Compound  Symmetry  Method  Lowest q = 0 optical phonon frequency ν_opt (minus sign if imaginary) [cm⁻¹]  Orientation-averaged linear thermal expansion coefficient αL(300 K) [ppm/K]  Mean Gruneisen parameter ⟨γ⟩ (300 K)  Molar heat capacity at constant pressure and 300 K [J/(mol K)]  Entropy S at T = 298.15 K [J/(mol K)]
Ta3Cd  Cmmm  PBEsol  41.99  8.595  1.894  100.72  162.24